Calculated properties

AM05 predicts that monoclinic Zn4SSeTe2 (C2/m) has a volume of the unit cell (16 atoms) of 314.0 Å³. r2SCAN+rVV10 predicts that Sr4Hg5La (P4/mmm) has a conventional cell volume of 301.4 Å³ and a number of formula units Z of 1.